Simulation summary

With r2SCAN meta-GGA, we obtain for Y2NiReO6 [P21/c] a volume of the conventional unit cell of 230.0 Å³ and a number of atoms in the cell of 20.